Calculated properties

* CrGa₅Ti₂ (#123): DFT-r2SCAN bulk elastic modulus 111 GPa
* Al₅RuSc (#123): DFT-r2SCAN bulk elastic modulus 109 GPa
* Ba3Sr3NbO8 (R-3m): DFT-r2SCAN bulk elastic modulus 77 GPa
* Co2Ni3 (I4/mmm): DFT-r2SCAN bulk elastic modulus 222 GPa
* AgLuSe₃Sr (#63): DFT-r2SCAN bulk elastic modulus 51 GPa
* CuO (#57): r2SCAN+U bulk elastic modulus 119 GPa
* Ba₂InSi (#38): DFT-r2SCAN bulk elastic modulus 29 GPa
* AsSn (#194): r2SCAN+rVV10 bulk elastic modulus 33 GPa
* Mo₃Ta₅ (#229): EAM (force field) bulk elastic modulus 210 GPa
* CoPd₅Se (#123): DFT-r2SCAN bulk elastic modulus 152 GPa
* Ga₄Hg₃Sr₂Zn (#115): DFT-PBEsol bulk elastic modulus 55 GPa
* CMo₂NRu₂ (#44): PET-OMAD-S (machine-learned potential) bulk elastic modulus 290 GPa